Computed values

At the r2SCAN level, CoIr5Ga4 [P4/mmm] shows a resistivity × MFP, worst axis of 32.6 ×10⁻¹⁶ Ω m² and a transport spin polarization Pt of 38 %. At the r2SCAN level, ZrPt8Al2 [Immm] shows a resistivity × MFP, worst axis of 17.7 ×10⁻¹⁶ Ω m². At the r2SCAN level, Sc5Sn2Sb [I4/mcm] shows a resistivity × MFP, worst axis of 36.2 ×10⁻¹⁶ Ω m² and a transport spin polarization Pt of 11 %. At the r2SCAN+rVV10 level, rhombohedral CsAmS2 [R-3m] shows a resistivity × MFP, worst axis of 506 ×10⁻¹⁶ Ω m² and a transport spin polarization Pt of 100 %. At the r2SCAN level, hexagonal HfCo5 [P6/mmm] shows a resistivity × MFP, worst axis of 11.0 ×10⁻¹⁶ Ω m² and a transport spin polarization Pt of 48 %. At the r2SCAN level, La2RhCu3 [Pmm2] shows a resistivity × MFP, worst axis of 21.4 ×10⁻¹⁶ Ω m². According to r2SCAN, rhombohedral CuAu6In3 [R-3] has a resistivity × MFP, worst axis of 14.9 ×10⁻¹⁶ Ω m². According to r2SCAN, monoclinic TlAg2CaF8 [P2/m] has a resistivity × MFP, worst axis of 363 ×10⁻¹⁶ Ω m² and a transport spin polarization Pt of -100 %. At the r2SCAN level, monoclinic Sc4Ta2Al3C3 [C2/c] shows a resistivity × MFP, worst axis of 67.8 ×10⁻¹⁶ Ω m². At the r2SCAN level, tetragonal Ac2Pt3GaSi4 [P-4m2] shows a resistivity × MFP, worst axis of 64.9 ×10⁻¹⁶ Ω m². At the r2SCAN level, orthorhombic Ca6PdPt5 [Cmmm] shows a resistivity × MFP, worst axis of 34.4 ×10⁻¹⁶ Ω m². At the r2SCAN level, orthorhombic Sc3ZrAs4 [Cmmm] shows a resistivity × MFP, worst axis of 22.9 ×10⁻¹⁶ Ω m². According to r2SCAN+U, monoclinic AgPuO4 [C2/m] has a resistivity × MFP, worst axis of 229 ×10⁻¹⁶ Ω m². According to r2SCAN, EuPtCd [Pnma] has a resistivity × MFP, worst axis of 23.6 ×10⁻¹⁶ Ω m² and a transport spin polarization Pt of -28 %. At the r2SCAN level, tetragonal Zn7Al [I4/mmm] shows a resistivity × MFP, worst axis of 6.57 ×10⁻¹⁶ Ω m². According to r2SCAN, orthorhombic ScMgGaSn [Pmmm] has a resistivity × MFP, worst axis of 13.2 ×10⁻¹⁶ Ω m². At the r2SCAN level, SrRh5As2 [Immm] shows a resistivity × MFP, worst axis of 20.8 ×10⁻¹⁶ Ω m². According to r2SCAN, rhombohedral V2PdC [R-3m] has a resistivity × MFP, worst axis of 17.8 ×10⁻¹⁶ Ω m². At the r2SCAN level, Ti8MnSi2 [Immm] shows a resistivity × MFP, worst axis of 46.5 ×10⁻¹⁶ Ω m². According to r2SCAN, ZrPd2P2 [P-3m1] has a resistivity × MFP, worst axis of 9.72 ×10⁻¹⁶ Ω m². According to r2SCAN, Sc6CuZn3 [P21/m] has a resistivity × MFP, worst axis of 35.6 ×10⁻¹⁶ Ω m². According to r2SCAN, tetragonal Ba3In2 [I4/mmm] has a resistivity × MFP, worst axis of 116 ×10⁻¹⁶ Ω m². According to r2SCAN, Ba5PdAu2N [Cmc21] has a resistivity × MFP, worst axis of 105 ×10⁻¹⁶ Ω m². According to r2SCAN, rhombohedral MgIn6Ga8 [R-3] has a resistivity × MFP, worst axis of 13.5 ×10⁻¹⁶ Ω m². According to r2SCAN, tetragonal BaPtIn3 [I4mm] has a resistivity × MFP, worst axis of 23.0 ×10⁻¹⁶ Ω m². At the r2SCAN level, orthorhombic Ca2Al3 [Fdd2] shows a resistivity × MFP, worst axis of 38.2 ×10⁻¹⁶ Ω m². At the r2SCAN level, MgZn2-type NdRe2 shows a resistivity × MFP, worst axis of 16.7 ×10⁻¹⁶ Ω m². According to r2SCAN, tetragonal Zr5AlSb2 [I4/mcm] has a resistivity × MFP, worst axis of 44.4 ×10⁻¹⁶ Ω m². At the r2SCAN level, monoclinic Pd3CuS [P21] shows a resistivity × MFP, worst axis of 23.2 ×10⁻¹⁶ Ω m². At the r2SCAN level, tetragonal Ca2Ag3ZnSn4 [P-4m2] shows a resistivity × MFP, worst axis of 65.2 ×10⁻¹⁶ Ω m². According to r2SCAN, orthorhombic Y3NiAl [Pnma] has a resistivity × MFP, worst axis of 43.1 ×10⁻¹⁶ Ω m². According to r2SCAN, orthorhombic Nb3CSb [Cmcm] has a resistivity × MFP, worst axis of 23.0 ×10⁻¹⁶ Ω m².